Calculated properties

[r2SCAN+rVV10] HfMgSe3 [Cmc21]: volume = 24 Å³ per atom